Formula; Symmetry; Functional; Proportion of states on the magnetic ions at the poorer edge of the DMFT band gap, defined as 0 if the gap is absent or set by a broad band [%]
Zr2Mn4P3; P-62m, No. 189; r²SCAN+DMFT at 600 K with a fixed double counting; 0.00